According to r2SCAN, ScAu3 in Pmmn has a Sc 3d electron count per atom (filled states) of 1.9, a Sc 3d-band center vs. E$_F$ (occupied states) of -2.79 eV, an Au 5d electron count per atom (filled states) of 9.7 and an Au 5d-band center vs. E$_F$ (occupied states) of -4.79 eV.